Crystal	Symmetry	Theory	Result
orthorhombic SrCuZnF7	Imma, No. 74	DFT-r2SCAN	cell volume V 550.8 Å³; number of formula units Z 4
tetragonal HfNb2Mn3	P4/mmm, No. 123	DFT (LDA)	unit-cell volume (Z = 1) 83.28 Å³